At the MACE-MPA-0 (machine-learned potential) level, Mg4SnSiO8 (space group I-4, tetragonal) shows a unit cell volume of 361.8 Å³ and a number of formula units Z of 2.

According to DFT (r2SCAN), Ag2PtPd (space group P4/mmm, tetragonal) has a unit cell volume of 64.46 Å³, a number of formula units Z of 1 and a volume per atom of 16.11 Å³.

According to r²SCAN+rVV10, MnSbSiO8 (space group C2221) has a unit-cell volume of 660.9 Å³ and a number of atoms in the cell of 44.

According to DFT (LDA), YSbO3 (space group R3m, rhombohedral) has a volume of the conventional unit cell (hexagonal axes, 15 atoms) of 252.2 Å³.

At the r²SCAN+U level, LaCo2AlO5 (space group P1, triclinic) shows a conventional cell volume (54 atoms) of 575.1 Å³.

At the DFT (r2SCAN) level, Tm4BS3 (space group Cmmm, orthorhombic) shows a unit cell volume of 315.7 Å³ and a number of atoms in the cell of 16.

According to DFT (r2SCAN), EuCdPb (space group P63mc) has a cell volume V (Z = 2) of 174.2 Å³ and a volume per atom of 29.03 Å³.

According to MACE-MPA-0 (machine-learned potential), YPd6Al (space group P4/mmm) has a cell volume of 132.0 Å³, a number of atoms in the cell of 8 and a volume per atom of 16.50 Å³.